Cs₂LuAlO₄ in P2₁ was studied in r2SCAN, where its magnetic moment per formula unit equals 0.00 μB.
Within LDA, Mn2SeSO8 in Amm2 (remark: another spin order may be lower) is found to have a magnetic moment per formula unit of 10.00 μB.
Within HSE06, GaAl₃N₄ in R3m is found to have a magnetic moment per formula unit of 0.00 μB.
Within r2SCAN, CaF in P4/nmm is found to have a magnetic moment per formula unit of 0.00 μB.
Within r²SCAN+rVV10, CuNiCo4 in F-43m (remark: another spin order may be lower) is found to have a magnetic moment per formula unit of 8.29 μB.
Within PBEsol, Hf₂Ir₂CoNiGa₂ in P4̄m2 (remark: another spin order may be lower) is found to have a magnetic moment per formula unit of 1.15 μB.
FeTaTe₃ in P2₁/m was studied in r²SCAN+D3(BJ)+SOC (remark: other calculations of this phase find no net moment), where its magnetic moment per formula unit equals 2.28 μB.
strontium cerate in R3c was studied in r2SCAN, where its magnetic moment per formula unit equals 0.00 μB.
Within r2SCAN, Zr2MoPd in Fm-3m is found to have a magnetic moment per formula unit of 0.00 μB.
BiGaO₃ in P4mm was studied in r2SCAN, where its magnetic moment per formula unit equals 0.00 μB.
MnFePt₂Ni₇ in Cm was studied in v2-sregTM (remark: another spin order may be lower), where its magnetic moment per formula unit equals 11.95 μB.
K2ZnF4 in Fd-3m was studied in r2SCAN, where its magnetic moment per formula unit equals 0.00 μB.
Within PBEsol+SOC, NiCo₃ in Pm3̄m is found to have a magnetic moment per formula unit of 5.55 μB.
Within r2SCAN, FeRhSi₂ in P4/mmm (remark: another spin order may be lower) is found to have a magnetic moment per formula unit of 1.20 μB.
Zn₂In₃VO₉ in Cmcm was studied in HSE06, where its magnetic moment per formula unit equals 0.00 μB.
KBaHO in P4/nmm was studied in r2SCAN, where its magnetic moment per formula unit equals 0.00 μB.
Within r2SCAN, pilsenite (Bi4Te3) in R-3m is found to have a magnetic moment per formula unit of 0.00 μB.
Y₅ThO₉ in C2/m was studied in r2SCAN, where its magnetic moment per formula unit equals 0.00 μB.
Within r2SCAN, LiPbSb in P4/nmm is found to have a magnetic moment per formula unit of 0.00 μB.
Nb4MnFe3 in Im-3m was studied in LDA (remark: another spin order may be lower), where its magnetic moment per formula unit equals 2.72 μB.
Within r2SCAN, MnFe₃Ni₆ in P2₁/m is found to have a magnetic moment per formula unit of 16.52 μB.
Within MS-B86bl, D023 MnPd₃ (remark: not the ground state) is found to have a magnetic moment per formula unit of 4.97 μB.
Within r2SCAN, Dy2Cu2Ge3 in Cmcm (remark: 4f moments left out) is found to have a magnetic moment per formula unit of 0.00 μB.
Within r2SCAN, Ca₂HfZrO₆ in P4₂/n is found to have a magnetic moment per formula unit of 0.00 μB.